formula; symmetry; theory; result
NaLiBrCl; P63mc; r2SCAN+rVV10 shifted to the HSE06 gap; "ordinary index no at 589 nm (E ⊥ c) 1.65; real part of the refractive index for E ∥ c at 589 nm 1.64"
monoclinic CuNaKP2O7; P21/c; r2SCAN shifted to the HSE06 gap; "n (E ∥ b, λ = 589 nm) 1.55; refractive index n for 589 nm light polarised normal to (001) 1.55; refractive index along the a axis at 589 nm 1.63"
triclinic B8P4Br6; P-1; r2SCAN+rVV10 shifted to the HSE06 gap; "n at 589 nm along the indicatrix axis 36° from the crystallographic c axis 2.04; 589 nm refractive index along an indicatrix axis inclined at 24° to a 2.09; n (λ = 589 nm, E at 36° to b) 2.11"
ZnTaNbO6; P21212; r2SCAN shifted to the HSE06 gap; "refractive index along the a axis at 589 nm 2.25; n (E ∥ b, λ = 589 nm) 2.23; real part of the refractive index for E ∥ c at 589 nm 2.17"
orthorhombic FeTlO3; Pnma; r2SCAN+U shifted to the HSE06 gap; "refractive index along the a axis at 589 nm 2.83; n (E ∥ b, λ = 589 nm) 2.79; real part of the refractive index for E ∥ c at 589 nm 2.83"
monoclinic BiCe2Rb3Te6; C2/m; r2SCAN+rVV10 shifted to the HSE06 gap; "refractive index n for 589 nm light polarised normal to (001) 2.34; n (E ∥ b, λ = 589 nm) 2.53; refractive index along the a axis at 589 nm 2.53"
K5CuO2Se; P4/mmm; r2SCAN+rVV10 shifted to the HSE06 gap; "ordinary index no at 589 nm (E ⊥ c) 1.80; real part of the refractive index for E ∥ c at 589 nm 1.83"
monoclinic BaSO3; P21/m; r2SCAN shifted to the HSE06 gap; "n at 589 nm along the indicatrix axis 19° from the crystallographic c axis 1.71; n (E ∥ b, λ = 589 nm) 1.79; 589 nm refractive index along an indicatrix axis inclined at 35° to a 1.80"
monoclinic Pu3ThCs2O12; C2/m; r2SCAN shifted to the HSE06 gap; "589 nm refractive index along an indicatrix axis inclined at 11° to a 2.16; n (E ∥ b, λ = 589 nm) 2.22; n at 589 nm along the indicatrix axis 45° from the crystallographic c axis 2.45"
triclinic TiInK2Cl6; P-1; r2SCAN+U+rVV10 shifted to the HSE06 gap; "n (λ = 589 nm, E at 24° to b) 1.91; 589 nm refractive index along an indicatrix axis inclined at 32° to a 1.94; 589 nm refractive index along an indicatrix axis inclined at 60° to a 1.97"
Pb2Pd(SeO3)2Cl2; P21/c; r2SCAN shifted to the HSE06 gap; "refractive index (589 nm, nearly ⊥ bc plane) 2.09; n (E ∥ b, λ = 589 nm) 2.14; n at 589 nm along the indicatrix axis 3° from the crystallographic c axis 2.16"
triclinic C17H14FeO3; P-1; r2SCAN+rVV10 shifted to the HSE06 gap; "589 nm refractive index along an indicatrix axis inclined at 22° to a 1.78; n (λ = 589 nm, E at 32° to b) 1.96; n at 589 nm along the indicatrix axis 27° from the crystallographic c axis 2.39"
monoclinic FeLi4Po3O12; P2; r2SCAN shifted to the HSE06 gap; "real part of the refractive index for E ∥ c at 589 nm 2.41; refractive index along the a axis at 589 nm 2.76; n (E ∥ b, λ = 589 nm) 2.99"
monoclinic C21H14N2O; P21; r2SCAN+rVV10 shifted to the HSE06 gap; "589 nm refractive index along an indicatrix axis inclined at 44° to a 1.90; n (E ∥ b, λ = 589 nm) 1.93; n at 589 nm along the indicatrix axis 42° from the crystallographic c axis 2.21"
orthorhombic UMg2TeO8; Cmmm; r2SCAN shifted to the HSE06 gap; "refractive index along the a axis at 589 nm 2.06; n (E ∥ b, λ = 589 nm) 1.87; real part of the refractive index for E ∥ c at 589 nm 2.13"
triclinic C13H16ClCuN3O3; P-1; r2SCAN+rVV10 shifted to the HSE06 gap; "589 nm refractive index along an indicatrix axis inclined at 26° to a 1.55; n at 589 nm along the indicatrix axis 37° from the crystallographic c axis 1.86; n (λ = 589 nm, E at 36° to b) 1.97"
tetragonal Mo3La2O12; P-421m; r2SCAN shifted to the HSE06 gap; "ordinary index no at 589 nm (E ⊥ c) 1.90; real part of the refractive index for E ∥ c at 589 nm 1.93"
K4Al2Nb11O20F; I4/mmm; r2SCAN shifted to the HSE06 gap; "ordinary index no at 589 nm (E ⊥ c) 2.23; real part of the refractive index for E ∥ c at 589 nm 3.76"
rhombohedral La2(C3H2O6)3·6H2O; R32; r2SCAN+rVV10 shifted to the HSE06 gap; "ordinary index no at 589 nm (E ⊥ c) 1.57; real part of the refractive index for E ∥ c at 589 nm 1.53"
orthorhombic PdCs3O2; Pnnm; r2SCAN+rVV10 shifted to the HSE06 gap; "refractive index along the a axis at 589 nm 1.74; n (E ∥ b, λ = 589 nm) 2.13; real part of the refractive index for E ∥ c at 589 nm 1.89"
monoclinic TaCdO3F; P21/m; r2SCAN shifted to the HSE06 gap; "589 nm refractive index along an indicatrix axis inclined at 8° to a 1.86; n (E ∥ b, λ = 589 nm) 1.90; refractive index at 589 nm for light polarized nearly perpendicular to the ab plane 1.99"
monoclinic K3Bi2As3O12; C2/c; r2SCAN shifted to the HSE06 gap; "n at 589 nm along the indicatrix axis 43° from the crystallographic c axis 1.88; n (E ∥ b, λ = 589 nm) 1.90; 589 nm refractive index along an indicatrix axis inclined at 18° to a 1.90"
trigonal PbFr2F6; P-3m1; r2SCAN shifted to the HSE06 gap; "ordinary index no at 589 nm (E ⊥ c) 1.60; real part of the refractive index for E ∥ c at 589 nm 1.59"
tetragonal AlMnCoO4; P4122; r2SCAN+U shifted to the HSE06 gap; "ordinary index no at 589 nm (E ⊥ c) 2.21; real part of the refractive index for E ∥ c at 589 nm 2.20"
tetragonal MnScAsO; P4/nmm; r2SCAN shifted to the HSE06 gap; "ordinary index no at 589 nm (E ⊥ c) 4.29; real part of the refractive index for E ∥ c at 589 nm 4.19"
orthorhombic CrScNa2F8; Cmmm; r2SCAN+U shifted to the HSE06 gap; "refractive index along the a axis at 589 nm 1.49; n (E ∥ b, λ = 589 nm) 1.41; real part of the refractive index for E ∥ c at 589 nm 1.47"
RbKPbBr4; I4mm; r2SCAN shifted to the HSE06 gap + spin-orbit coupling; "ordinary index no at 589 nm (E ⊥ c) 2.11; real part of the refractive index for E ∥ c at 589 nm 1.95"
monoclinic PaSr2Cs3Se6; C2/m; r2SCAN+rVV10 shifted to the HSE06 gap; "refractive index n for 589 nm light polarised normal to (001) 2.24; n (E ∥ b, λ = 589 nm) 2.27; refractive index along the a axis at 589 nm 2.27"
tetragonal YOI; P4/nmm; r2SCAN+rVV10 shifted to the HSE06 gap; "ordinary index no at 589 nm (E ⊥ c) 2.23; real part of the refractive index for E ∥ c at 589 nm 2.09"
monoclinic Nb3K2Br9; C2/m; r2SCAN+rVV10 shifted to the HSE06 gap; "refractive index n for 589 nm light polarised normal to (001) 2.13; n (E ∥ b, λ = 589 nm) 2.17; refractive index along the a axis at 589 nm 2.25"
Ba3FeNb2O9; C2/m; r2SCAN+U shifted to the HSE06 gap; "n at 589 nm along the indicatrix axis 38° from the crystallographic c axis 2.32; n (λ = 589 nm, E at 18° to b) 2.36; 589 nm refractive index along an indicatrix axis inclined at 41° to a 2.41"
Fe23O25; P-1; r2SCAN+U shifted to the HSE06 gap; "n at 589 nm along the indicatrix axis 10° from the crystallographic c axis 2.22; 589 nm refractive index along an indicatrix axis inclined at 35° to a 2.31; n (λ = 589 nm, E at 43° to b) 2.59"